Simulation summary

Within r2SCAN, BaScF5 (Immm, #71) is found to have an elastic constant (C11) of 139 GPa, an elastic constant (C12) of 54.1 GPa, an elastic constant (C13) of 5.6 GPa, an elastic constant (C22) of 84.3 GPa, an elastic constant (C23) of 11.7 GPa and an elastic constant (C33) of 181 GPa.
Within PET-MAD-S 1.6 (machine-learned potential), SnGe3C2 (P3m1, #156) is found to have a bulk modulus of 104 GPa.
La2FeRhGe4 (Amm2) (-0.75% biaxial strain in the (010) plane) was studied in PBEsol (remark: doubtful: the average over energy may be far from the value at the Fermi level itself, and can even change the other way), where its density of states within about 0.2 eV of the Fermi level equals 0.482 states/eV per atom.
Within PBEsol, SrZrPI (R3m) is found to have a volume of 26.3 Å³ per atom.
P-43m Cu3TaS4(110) on Fd-3m La2Zr2O7(110) was studied in r2SCAN+rVV10 with HSE06 band edges, where its valence offset (film less substrate) equals 2.13 eV and its conduction offset (film less substrate) equals -0.57 eV.
Within HSE06, NdAlH6 (R-3m, #166) (remark: 4f levels left out) is found to have a calculated band gap of 3.00 eV.
Mn8N (Fm-3m, #225) was studied in PET-OMat-S (machine-learned potential), where its formation energy equals -0.16 eV per atom.
Nb3Au2 (I4/mmm, #139) (+3% strain applied along the [001] axis) was studied in WC, where its density of states within about 0.2 eV of the Fermi level equals 0.731 states/eV per atom.
A P_S center in RbNaS (P4/nmm, #129) was studied in r2SCAN+rVV10 with HSE06 band edges, where its zero phonon line (hole capture at charge -1) equals 2.03 eV, its relaxation energy (hole capture at charge -1) equals 0.57 eV, its mean phonon energy (hole capture at charge -1) equals 23 meV, its lower bound on the Huang Rhys factor (hole capture at charge -1) equals 25.1 and its emission peak if radiative (hole capture at charge -1) equals 1.46 eV.
Within a dielectric-dependent hybrid+SOC, the Ba0.5Pb0.5Hf0.25Sn0.75O3/Sr0.5Pb0.5Sn0.75Ti0.25O3 heterojunction, pseudomorphic on Sr0.5Pb0.5Sn0.75Ti0.25O3(001) is found to have a hole barrier from the first layer into the second of -0.389 eV, a calculated first layer's gap of 4.287 eV and a calculated second layer's gap of 3.965 eV.
A Ba_Y center in Ba2YAlSe5 (P-1, #2) was studied in r2SCAN+rVV10 with HSE06 band edges, where its unpaired electrons (charge +1) equals 0.00, its unpaired electrons (charge 0) equals 1 and its unpaired electrons (charge -1) equals 0.00.
A (001)-oriented surface of Sc2Mn3Al (C2, #5) was studied in r2SCAN, where its work function equals 3.54 eV.
The (001) surface of Ag4Zn3 (I4/mmm) was studied in r2SCAN, where its surface energy equals 0.98 J/m².
Sc4Ag2CuAl (R-3m) was studied in HSE06 (remark: without LO-TO splitting), where its highest zone-center phonon equals 282 cm⁻¹.
BaPdS2 (Cmcm, #63) (at 600 kelvin) was studied in r2SCAN+rVV10, where its median free path (heat carriers) equals 3.5 nm, its median speed (heat carriers) equals 2.0 km/s and its median lifetime (heat carriers) equals 2.0 ps.
Within r2SCAN+U, Li4Mn3Sb(PO4)4 (P1, #1) is found to have an energy above hull of 74 meV/atom, a density of 3.58 g/cm³ and a formation energy with spin-orbit coupling of -2.382 eV/atom.